Task: estimate the r2SCAN result for C12Gd8Rh5 (space group C2/m).
Answer: volume 15.1 Å³/atom

Task: estimate the r2SCAN result for Mn2PtSrTe6 (space group Pm).
Answer: volume 31.6 Å³/atom

Task: estimate the r2SCAN result for Li2NpSe3 (space group Cmmm).
Answer: volume 24.7 Å³/atom

Q: What does SOGGA give for CuGeZr (space group P63/mmc)?
A: The volume is 15.8 Å³/atom.